Formula	Symmetry	System	Theory	Cleavage energy E_cl [J m⁻²]
Mo2SeTe3	P2/m	sheet, 1 layer	r2SCAN+rVV10	0.37